crystal, space group, theory, result
Hg4SSe2Te, P-4m2, PET-OMAD-S (machine-learned potential), cell volume 234.2 Å³; number of formula units Z 1; volume per atom 29.28 Å³
Ta5Ag, C2/m, r2SCAN, unit-cell volume (Z = 12) 1293 Å³
Ga7AlAs2Sb6, Pm, r2SCAN, cell volume V 438.1 Å³; number of formula units Z 1
LiBiGe2O6, P4/mmm, r2SCAN, cell volume (10 atoms) 105.1 Å³
Mg2MoN2F, P-6m2, PBEsol, conventional cell volume 67.99 Å³; number of formula units Z 1; volume per atom 11.33 Å³
La2CoCrO6, R-3, r2SCAN+U, unit-cell volume (hexagonal axes) 343.2 Å³; number of formula units Z 3
Zr5CuAs3, P6_3/mcm, PBE, volume of the unit cell (Z = 2) 331.4 Å³; volume per atom 18.41 Å³
MoW5, C2/m, r2SCAN, cell volume 190.4 Å³; number of formula units Z 2; volume per atom 15.87 Å³
Th2S3 (dithorium trisulfide), Pnma, r2SCAN, unit cell volume (20 atoms) 469.6 Å³
Fe3Ni2, C2/m, EAM (force field), conventional cell volume 111.1 Å³; number of atoms in the cell 10
ordered TiSe0.5S1.5, C2/m, r2SCAN+rVV10, unit-cell volume 481.2 Å³; number of atoms in the cell 24
Na2BaSrP2, P-4m2, N12, volume of the unit cell (6 atoms) 178.1 Å³; volume per atom 29.68 Å³
InGaNAs, Pmc2_1, PET-OMAD-S (machine-learned potential), unit cell volume (Z = 2) 148.9 Å³; volume per atom 18.61 Å³
SbI5Cl6, P-1, r2SCAN+rVV10, cell volume V (12 atoms) 426.0 Å³
Y2Ni3PdGe4, P-4m2, r2SCAN, conventional cell volume (10 atoms) 163.0 Å³
EuGaAl3, I-4m2, PBEsol, unit-cell volume (Z = 2) 202.9 Å³
Ti48Si15Bi, P-6m2, r2SCAN, cell volume V (64 atoms) 1001 Å³
In2Al2GaP4As, Imm2, PET-OMAD-S (machine-learned potential), cell volume V 453.7 Å³; number of formula units Z 2; volume per atom 22.68 Å³
NbTe2 (niobium(IV) telluride), P-3m1, r2SCAN+D4, cell volume V 338.3 Å³; number of atoms in the cell 12
Be12Ta, I4/mmm, CHGNet 0.3.0 (machine-learned potential), unit cell volume (26 atoms) 224.9 Å³
Sc2HfN3, P-3m1, r2SCAN, volume of the unit cell 68.58 Å³; number of atoms in the cell 6; volume per atom 11.43 Å³
WC-type hafnium mononitride, -, PET-OMat-S (machine-learned potential), cell volume V (2 atoms) 23.98 Å³; volume per atom 11.99 Å³
CaRuGa2, P4/mmm, PBEsol, cell volume (4 atoms) 69.45 Å³; volume per atom 17.36 Å³
Ta2Ru2GaAl, Amm2, HSE06, volume of the conventional unit cell 180.5 Å³; number of formula units Z 2
half-Heusler hafnium nickel stannide, -, LDA, volume of the unit cell 215.5 Å³; number of atoms in the cell 12
MoRu, P4/mmm, MACE-MPA-0 (machine-learned potential), cell volume V (2 atoms) 29.90 Å³
ZrScTi2Ni8Zn4, I4/mmm, r2SCAN, volume of the conventional unit cell (Z = 2) 415.5 Å³
Mg2TiHg, P4/mmm, MACE-MPA-0 (machine-learned potential), unit cell volume (4 atoms) 78.63 Å³; volume per atom 19.66 Å³
B2 W0.5Mo0.5, -, PET-OMat-S (machine-learned potential), conventional cell volume (2 atoms) 31.95 Å³; volume per atom 15.98 Å³
Cd3ZnSeSTe2, Cm, PBE+D4, volume of the unit cell 466.9 Å³; number of formula units Z 2
NbO (niobium(II) oxide), P6_3/mmc, PBE, conventional cell volume (Z = 2) 43.96 Å³; volume per atom 10.99 Å³
ordered Mg0.4Zn0.6Se, I-4m2, r2SCAN+rVV10, unit cell volume 477.2 Å³; number of atoms in the cell 20